{"compound": "ScRuGa", "space_group": "P-62m, #189", "method": "r²SCAN", "Ru–Ga nearest-neighbor distance [Å]": 2.60, "Sc–Ru nearest-neighbor distance [Å]": 2.78}
{"compound": "Zr3Al5", "space_group": "Pmmm, #47", "method": "r²SCAN", "Zr–Al nearest-neighbor distance [Å]": 2.82, "distance between nearest aluminum atoms [Å]": 2.92}